Co4InGe3 in R3, #146; r2SCAN+DMFT at 600 K with a fixed double counting; magnetic ions' share of the states at the poorer edge of the gap by DMFT, taken as 0 if there is no gap or a wide band sets it 0.00 %; mean lasting moment of the Co atoms by DMFT 0.27 μB